Calculated properties

With DFT-r2SCAN, we obtain for Y6SiS5 (C2/m) a daylight through a 10 nm film of 70 %, a width of hyperbolic range of 0.00 eV and a mean interband ε2 from 800 to 2500 nm of 7.2.
With DFT-r2SCAN, we obtain for Sc4SeS3 (P63/mmc) a daylight through a 10 nm film of 69 %, a width of hyperbolic range of 0.00 eV and a mean interband ε2 from 800 to 2500 nm of 33.
With DFT-r2SCAN, we obtain for La2CF (R3m) a daylight through a 10 nm film of 51 %, a width of hyperbolic range of 0.48 eV and a mean interband ε2 from 800 to 2500 nm of 3.4.
Calculations on Li2Ba3PaO6 (P-3m1) with DFT-r2SCAN yield a daylight through a 10 nm film of 96 %, a width of hyperbolic range of 0.74 eV and a mean interband ε2 from 800 to 2500 nm of 0.37.
With DFT-r2SCAN, we obtain for Ca6PdPt2 (Immm) a daylight through a 10 nm film of 41 %, a width of hyperbolic range of 0.00 eV and a mean interband ε2 from 800 to 2500 nm of 28.
With DFT-r2SCAN, we obtain for Li2Si (R-3m) a daylight through a 10 nm film of 60 %, a width of hyperbolic range of 0.44 eV and a mean interband ε2 from 800 to 2500 nm of 6.8.
With DFT-r2SCAN, we obtain for CsPdH2 (Cmcm) a daylight through a 10 nm film of 86 %, a width of hyperbolic range of 1.54 eV and a mean interband ε2 from 800 to 2500 nm of 0.03.
With DFT-r2SCAN, we obtain for Y6CO3N2 (C2/m) a daylight through a 10 nm film of 87 %, a width of hyperbolic range of 0.00 eV and a mean interband ε2 from 800 to 2500 nm of 0.44.
With DFT-r2SCAN, we obtain for Y5SeS4 (C2/m) a daylight through a 10 nm film of 75 %, a width of hyperbolic range of 0.00 eV and a mean interband ε2 from 800 to 2500 nm of 14.